Computed values

antiperovskite La3AlN [Pm-3m] / LDA+SOC / D(E) averaged from about 0.2 eV below to about 0.2 eV above E<sub>F</sub> 0.538 states/eV per atom
CrB-type scandium monosilicide, nonmagnetic calculation / GGA-PBE / modulus of elasticity in shear 70 GPa / Young modulus 172 GPa